With r2SCAN, we obtain for monoclinic YScInGaN4 (Pm, No. 6) an average distance from Sc to its 4 nearest neighbors of 2.116 Å and an average distance from Y to its 4 nearest neighbors of 2.215 Å.